First-principles data

Calculations on N on O's site in monoclinic RbTaO3 in C2/m (site 4i at 0.12 0 0.45) with r2SCAN with HSE06 band edges (remark: further charges may be stable) yield a unpaired electrons (charge +3) of 0.00, a unpaired electrons (charge +2) of 1, a unpaired electrons (charge 0) of 1 and a unpaired electrons (charge -1) of 0.00.

With HSE06 with spin–orbit coupling, we obtain for mobile electrons in CuGaTeS in Cc, #9 a highest power factor over relaxation time (300 K) of 5.9 ×10¹⁰ W/(m K² s), a highest power factor over relaxation time (600 K) of 24 ×10¹⁰ W/(m K² s) and a highest power factor over relaxation time (900 K) of 46 ×10¹⁰ W/(m K² s).

With r2SCAN, we obtain for BaMg2ZnIn in I4mm, #107 a unscreened plasma energy of free electrons of 4.25 eV, a least unscreened plasma energy over polarisations of 3.90 eV, a lowest plasmon of 10.11 eV, a plasmonic quality −ε1/ε2 at 633 nm of 0.44, a sunlight absorbed by an opaque piece of 38 % and a daylight through a 10 nm film of 29 %.

With r2SCAN, we obtain for U2Co2In in P4/mbm, #127 a colour CIELAB (L*) of 81, a colour CIELAB (a*) of 0.00, a colour CIELAB (b*) of 4 and a colour CIELAB (C*) of 4.

With r2SCAN, we obtain for CASN in P21, #4 a field gradient Vzz (Ca) of 1.27 ×10²¹ V/m², a field gradient's asymmetry (Ca) of 0.96, a quadrupole coupling size (Ca) of 1.25 MHz, a highest NQR line (Ca) of 0.241 MHz, a field gradient Vzz (Al) of -0.98 ×10²¹ V/m² and a field gradient's asymmetry (Al) of 0.97.

Calculations on C9H14Br2N4 in P21/m with HSE06 yield a calculated least direct gap of 4.32 eV and a calculated band gap with spin-orbit coupling of 4.24 eV.

Calculations on Ti6Ru5Ga in Immm with r2SCAN yield an interband ε2 (0.5 eV) of 23, an interband ε2 (0.75 eV) of 35, an interband ε2 (1 eV) of 34, an interband ε2 (1.25 eV) of 35, an interband ε2 (1.5 eV) of 34 and an interband ε2 (2 eV) of 29.

Calculations on Zr5Al2C3 in R-3m, #166 (temperature: 300) with PET-OMAD, anharmonic (SCPH), static frequency at 300 K, on a structure that the potential relaxed and DFT didn't yield a static frequency of the lowest optical mode at Γ at 300 K by SCPH in a learned potential of 57 cm⁻¹.

Calculations on beta-lithium orthovanadate with HSE06 yield a magnetic moment of 0.0 μB/atom.

Calculations on Sr4CaFe2O6S2 in P-4m2, #115 with r2SCAN yield an elastic constant (C11) of 153 GPa, an elastic constant (C12) of 69.1 GPa, an elastic constant (C13) of 48.5 GPa, an elastic constant (C33) of 138 GPa, an elastic constant (C44) of 25.1 GPa and an elastic constant (C66) of 61.1 GPa.

Calculations on CuPt3O8 in R-3m, #166 with r2SCAN+U+rVV10 yield a calculated band gap with spin-orbit coupling of 0.07 eV.

Calculations on BaAg2Nb2O7 in Imm2 with HSE06 yield a calculated band gap of 2.9 eV.

With r2SCAN+rVV10, we obtain for C15H10N2O2S in Cc, #9 an electrons per atom (filled shells, C 2p) of 2.7, a band centre from the valence band top (filled shells, C 2p) of -5.09 eV, an electrons per atom (filled shells, H 1s) of 0.7, a band centre from the valence band top (filled shells, H 1s) of -5.98 eV, an electrons per atom (filled shells, O 2p) of 4.4 and a band centre from the valence band top (filled shells, O 2p) of -4.26 eV.

With r2SCAN, we obtain for the Ta4CN3 (221) surface in Pm-3m, #221 (Ta2N2-terminated, with Ta2CN beneath) a work function of 4.7 eV.

With r2SCAN, we obtain for HfTi3C2N2 in P4/mmm, #123 a lattice constant a of 4.384 Å, a lattice constant c of 4.349 Å, a density of 7.434 g/cm³ and a mean distance to the nearest neighbour of 2.174 Å.

Calculations on the YCuIn (11-21) surface in P-62m, #189 (terminated by 2 Cu, with 2 Y beneath) with r2SCAN yield a work function of 3.5 eV.

Calculations on Ba2NpRuO6 in Fm-3m, #225 with r2SCAN yield an effective density of valence states at 300 K of 1.1e+20 per cm³, a distance to the next valence band of its spin of 0.00 eV and a distance to the valence top of the other spin of 0.41 eV.

Calculations on Sr2Ag2Bi2Se3S3 in Pm, #6 (1 + 1 superlattice) with PBEsol yield an electron effective mass of 0.28 m_e.

With HSE06, we obtain for Ca3SbIBr2 in P4/mmm, #123 a lowest optical phonon at the zone centre (negative if imaginary) of 20.30 cm⁻¹.

With r2SCAN+SOC, we obtain for Pd2CdCu3 in P4/mmm, #123 a volume of 14 Å³/atom.

With r2SCAN, we obtain for ZrCr2 in Cmcm, #63 a plasma frequency of 1.84 eV, a rms Fermi velocity of 1.70 ×10⁵ m/s, a resistivity times mean free path of 26.8 ×10⁻¹⁶ Ω m², a lowest plasma frequency of 1.56 eV, a highest plasma frequency of 2.14 eV and a resistivity times mean free path along best axis of 21.0 ×10⁻¹⁶ Ω m².

With HSE06+D3, we obtain for monoclinic benzene (C6H6) (at 2 GPa) a longest distance from C to its first shell of neighbours of 1.082 Å.

With B1WC, we obtain for Na2ZnGeSeS3 in Cm, #8 a calculated smallest direct gap of 2.422 eV.

With r2SCAN, we obtain for CsSbO(OH)4 in P-1, #2 an elastic constant (C24) of -1.4 GPa, an elastic constant (C25) of 1.8 GPa, an elastic constant (C26) of 4.0 GPa, an elastic constant (C34) of -7.8 GPa, an elastic constant (C35) of -3.9 GPa and an elastic constant (C36) of 5.1 GPa.

With PBEsol, we obtain for Ca2TiSe4 in Cmmm, #65 a formation energy of -1.6 eV/atom.

With r2SCAN, we obtain for NaTl2BiF6 in P21/c a volume of 18 Å³/atom.

With r2SCAN, we obtain for the Fe3Co4Ga (101) surface in P4/mmm, #123 (terminated by half a layer of Co, with FeGa, 2 Co and 2 Fe beneath) a work function of 4.2 eV.

Calculations on BiAm3Sn4O14 in R-3m with r2SCAN yield a calculated least direct gap of 0.56 eV and a calculated band gap with spin-orbit coupling of 0.41 eV.

Calculations on SrAgZn2F8 in I-4 with r2SCAN yield a field gradient Vzz (Ag) of -30.4 ×10²¹ V/m², a field gradient's asymmetry (Ag) of 0.00, a field gradient Vzz (Sr) of -0.44 ×10²¹ V/m², a field gradient's asymmetry (Sr) of 0.00, a quadrupole coupling size (Sr) of 3.24 MHz and a highest NQR line (Sr) of 0.539 MHz.

With SevenNet-l3i5 (machine-learned potential), we obtain for TaZn2Tl in P4/mmm, #123 a formation energy of 0.2 eV/atom.

Calculations on Sc2Cu2Zn3 in C2/m, #12 with r2SCAN yield a width of hyperbolic range of 0.00 eV and a mean interband ε2 from 800 to 2500 nm of 50.

Calculations on Mg5Ni2O8 in P-3m1, #164 with r2SCAN yield a bulk modulus of 102 GPa.